We ran r2SCAN+D3(BJ)-ATM on ordered Rb0.6K0.4I (Immm) and found that its mean atomic volume is 45.4 A^3/atom.